First-principles data

## Ba2SrAs4(100) surface in Fdd2, no. 43, As termination above As and Ba2Sr
r2SCAN+rVV10 results
surface energy: 0.63 J m-2

## NaFe4N4 in P1, (011) surface
r²SCAN results
surface energy: 1.11 J m-2

## HfTi2Si2(101) surface in P4/mbm, no. 127, t_film = 10.5 Å
HISS results
remark: doubtful: it includes the strain energy of another functional's geometry
surface energy: 2.60 J m-2

## LaGa3(001) surface in C2/m, no. 12, t_film = 6.9 Å
r2SCAN+D4 results
surface energy: 1.21 J m-2

## Ti2V3C4(001) surface in C2/m, no. 12, t_film = 19.0 Å
PBEsol results
surface energy: 2.49 J m-2

## BeB2C2 in Pmmn, (011) surface, ending in 2 C over Be
r²SCAN results
surface energy: 2.27 J m-2

## Mn2FeAl3(100) surface in P4/mmm, no. 123, a half-occupied layer of Mn2Fe termination above 3 Al
r²SCAN results
surface energy: 1.87 J m-2

## MgHgSe2(11-20) surface in P3m1, no. 156, MgHgSe2 termination above MgHgSe2
r2SCAN+rVV10 results
surface energy: 0.42 J m-2